| crystal | symmetry | method | result |
|---|---|---|---|
| 4H-carborundum | P63mc | DFT-HSE06 | conventional cell volume 82.24 Å³; number of atoms in the cell 8; volume per atom 10.28 Å³ |
| tetragonal Ga2Ag2Y | I4/mmm | DFT-PBEsol | conventional cell volume 194.1 Å³; number of formula units Z 2; volume per atom 19.41 Å³ |
| tetragonal MoHf2Si2 | P4/mbm | DFT-r2SCAN | unit cell volume 165.9 Å³; number of formula units Z 2; volume per atom 16.59 Å³ |
| hexagonal Ni13LaGd2C2 | P6/mmm | PBE+U | cell volume V 235.1 Å³; number of atoms in the cell 18 |